cubic Ti3SbH (Pm-3m) by r2SCAN → magnetization M 0.00 Bohr magnetons per atom